Compound	Space group	System	Theory	Result
FeCoP	Pnma	-	DFT (r2SCAN)	largest atomic moment 2.15 μB; magnetisation 0.78 T; lead of parallel spins over the best other order 32 meV per magnetic atom
V<sub>6</sub>Fe<sub>7</sub>	R-3m	isolated Re solute atom	DFT (r2SCAN)	heat of solution of Re -0.27 eV; heat of solution of Re at saturation 0.80 eV; change of volume by one atom of Re 1.6 Å³
Ta<sub>3</sub>TiSi<sub>8</sub>	C222	-	MACE-MPA-0 (machine-learned potential)	volume 14.4 Å³/atom
Ba2HfO4	Pbam	-	DFT (r2SCAN)	electron mass (along c) 0.33 m_e; electron mass (along a) 0.92 m_e; electron mass (along b) 1.0 m_e